Fe2Pt in C2/m, #12 / r2SCAN + SOC / magneto-crystalline anisotropy energy density K_MCA 4.93 MJ/m³ / magnetocrystalline energy 0.62 meV per magnetic atom / anisotropy field 6.7 T / magnetic hardness parameter 1.34 / theoretical maximum energy product 682 kJ/m³ / spin contribution to the magnetization 1.85 T
LaMn2Ge2 in I4/mmm, #139 / r2SCAN + SOC / magneto-crystalline anisotropy energy density K_MCA 0.63 MJ/m³; vs experimental value: magnetic anisotropy constant 0.22 MJ/m³ (K1, magnetization curves)
Cr2CAs in R-3m, #166 / r2SCAN + SOC / magneto-crystalline anisotropy energy density K_MCA -0.66 MJ/m³ / magnetocrystalline energy -0.099 meV per magnetic atom
FeRuPt6 in C2/m, #12 / r2SCAN + SOC / magneto-crystalline anisotropy energy density K_MCA 2.07 MJ/m³ / magnetocrystalline energy 0.76 meV per magnetic atom
Ti3Pd3Pt2 in Pmmm / r2SCAN + SOC / magneto-crystalline anisotropy energy density K_MCA 0.48 MJ/m³ / magnetocrystalline energy 0.12 meV per magnetic atom
Ta2VF12 in P-1, #2 / r2SCAN + SOC / magneto-crystalline anisotropy energy density K_MCA 0.023 MJ/m³ / magnetocrystalline energy 0.029 meV per magnetic atom / spin contribution to the magnetization 0.17 T
ZrMnSi in P-62m / r2SCAN + SOC / magneto-crystalline anisotropy energy density K_MCA -0.26 MJ/m³ / magnetocrystalline energy -0.078 meV per magnetic atom / spin contribution to the magnetization 0.64 T
NbVS4 in Cmm2 / r2SCAN + SOC / magneto-crystalline anisotropy energy density K_MCA 0.0027 MJ/m³ / magnetocrystalline energy 0.0019 meV per magnetic atom